Computed values

MgZnTe2 in P-4m2, -1.5% biaxial strain in the (001) plane by PET-OMAD-S+D3(BJ) (machine-learned potential) -> strain energy per atom 1.967 meV/atom, half-trace of the in-plane stress tensor (compression negative) -0.725 GPa
GaAl2N3 in I-4m2, -4.5% [001] uniaxial strain by GGA-PBEsol -> strain energy per atom 10.45 meV/atom, σ (uniaxial, tension positive) -6.327 GPa